{"formula": "tetragonal ScZnIn2", "sg": "P4/mmm", "xc": "r2SCAN", "cell volume [Å³]": 81.27, "number of atoms in the cell": 4}
{"formula": "wurtzite ZnS", "xc": "PBE", "cell volume (4 atoms) [Å³]": 80.81}
{"formula": "cubic Cs2NaCdF6", "sg": "Fm-3m", "xc": "SevenNet-0 (machine-learned potential)", "cell volume [Å³]": 773.6, "number of atoms in the cell": 40, "volume per atom [Å³]": 19.34}
{"formula": "Cs4RbKBi2", "sg": "P-6m2", "xc": "r2SCAN", "cell volume [Å³]": 439.4, "number of formula units Z": 1, "volume per atom [Å³]": 54.93}
{"formula": "tetragonal Ti4Nb3", "sg": "I4/mmm", "xc": "r2SCAN+D3(BJ)", "cell volume (14 atoms) [Å³]": 239.5}
{"formula": "ε-Cu15Si4", "xc": "r2SCAN", "cell volume [Å³]": 888.4, "number of atoms in the cell": 76}
{"formula": "monoclinic Cs2CuAuSe6", "sg": "C2", "xc": "r2SCAN+rVV10", "cell volume (20 atoms) [Å³]": 596.2, "volume per atom [Å³]": 29.81}
{"formula": "monoclinic Au3Ag2Sn", "sg": "C2/m", "xc": "PBE", "cell volume (12 atoms) [Å³]": 229.5}
{"formula": "SrIn", "sg": "C2/m", "xc": "PBEsol", "cell volume [Å³]": 280.7, "number of formula units Z": 4}
{"formula": "orthorhombic TiCoSi4", "sg": "Amm2", "xc": "PBEsol", "cell volume [Å³]": 152.7, "number of formula units Z": 2}
{"formula": "Hf2NSe", "sg": "P63/mmc", "xc": "PBEsol", "cell volume (Z = 2) [Å³]": 120.0}
{"formula": "low-temperature covellite (CuS)", "xc": "PBE", "cell volume (24 atoms) [Å³]": 411.3}
{"formula": "InGaO3", "sg": "Pm-3m", "xc": "revTPSS", "cell volume (Z = 1) [Å³]": 55.19}
{"formula": "tetragonal TiRhAgAl", "sg": "I-4m2", "xc": "PET-OMat-S (machine-learned potential)", "cell volume (8 atoms) [Å³]": 124.5}
{"formula": "NaLiTa2O6", "sg": "R32", "xc": "PBEsol", "cell volume (hexagonal axes) [Å³]": 338.5, "number of formula units Z": 3}
{"formula": "Lu3Al5O12", "sg": "Ia-3d", "xc": "PBE0", "cell volume (160 atoms) [Å³]": 1686, "volume per atom [Å³]": 10.54}
{"formula": "triclinic KYIn2I5Cl", "sg": "P1", "xc": "HSE06", "cell volume (Z = 1) [Å³]": 457.2, "volume per atom [Å³]": 45.72}
{"formula": "HgPbTe2", "sg": "P-4m2", "xc": "r2SCAN+rVV10", "cell volume [Å³]": 163.6, "number of atoms in the cell": 4}
{"formula": "tetragonal GaPO4", "sg": "I-4", "xc": "r2SCAN", "cell volume [Å³]": 179.4, "number of atoms in the cell": 12}
{"formula": "In6WO12", "sg": "R-3", "xc": "r2SCAN", "cell volume (hexagonal axes, 57 atoms) [Å³]": 706.7}
{"formula": "Ba2CuSi3", "sg": "Fmmm", "xc": "r2SCAN", "cell volume (48 atoms) [Å³]": 1212, "volume per atom [Å³]": 25.26}
{"formula": "cubic K2Sn2O3", "sg": "I213", "xc": "r2SCAN+rVV10", "cell volume (28 atoms) [Å³]": 567.0}
{"formula": "orthorhombic TiRhSi", "sg": "Pnma", "xc": "PBEsol", "cell volume [Å³]": 169.4, "number of atoms in the cell": 12}
{"formula": "rhombohedral LiSc2NbO6", "sg": "R3", "xc": "HSE06", "cell volume (hexagonal axes, Z = 3) [Å³]": 346.8, "volume per atom [Å³]": 11.56}
{"formula": "tetragonal Ba2FeMoSe6", "sg": "I4/m", "xc": "MACE-MPA-0 (machine-learned potential)", "cell volume [Å³]": 522.1, "number of formula units Z": 2}
{"formula": "orthorhombic SrZnOSe", "sg": "Cmc21", "xc": "r2SCAN", "cell volume [Å³]": 336.2, "number of formula units Z": 4}
{"formula": "Ta2CO", "sg": "P-3m1", "xc": "PBEsol", "cell volume [Å³]": 88.90, "number of atoms in the cell": 8}
{"formula": "FeBC", "sg": "P63mc", "xc": "PBE", "cell volume [Å³]": 48.04, "number of atoms in the cell": 6}
{"formula": "triclinic Cs2In2(Te4O10)(TeO3)2", "sg": "P-1", "xc": "r2SCAN+rVV10", "cell volume [Å³]": 462.5, "number of formula units Z": 1}
{"formula": "Pb8Se3S3Te2", "sg": "F222", "xc": "PET-OMat-S (machine-learned potential)", "cell volume [Å³]": 1942, "number of formula units Z": 4}
{"formula": "orthorhombic TaNb2In", "sg": "Cmmm", "xc": "r2SCAN", "cell volume (Z = 2) [Å³]": 150.9}
{"formula": "face-centered cubic Ta", "xc": "PET-OMat-S (machine-learned potential)", "cell volume (4 atoms) [Å³]": 75.61}